First-principles data

| compound | space group | theory | DOS within ~0.2 eV of E_F [states/eV per atom] |
|---|---|---|---|
| hexagonal SrIn5 | #191 | r2SCAN | 0.470 |